When hcp Fe (P63/mmc) is calculated with SevenNet-0 (machine-learned potential), the conventional cell volume is 20.51 Å³ and the number of atoms in the cell is 2. When Fe5B3 (I4/mcm) is calculated with r²SCAN, the conventional cell volume (Z = 4) is 286.7 Å³. When Fe7Ni (Pmmm) is calculated with GGA-PBEsol, the conventional cell volume is 87.77 Å³, the number of atoms in the cell is 8 and the volume per atom is 10.97 Å³. When Hg6STe5 (P3m1) is calculated with PET-MAD-S 1.6 (machine-learned potential), the conventional cell volume is 408.1 Å³, the number of atoms in the cell is 12 and the volume per atom is 34.01 Å³. When Ta2Nb2As5P3 (P1) is calculated with HSE, the conventional cell volume is 204.8 Å³, the number of formula units Z is 1 and the volume per atom is 17.06 Å³. We ran r2SCANh on CaLu2HfO6 (P-1) and found that its conventional cell volume is 256.8 Å³ and its number of formula units Z is 2. We ran GGA-PBEsol on BPSe4 (I-4) and found that its conventional cell volume (Z = 2) is 267.0 Å³ and its volume per atom is 22.25 Å³. We ran r²SCAN on Ca2Pd4In3 (Cmce) and found that its conventional cell volume (Z = 4) is 743.0 Å³.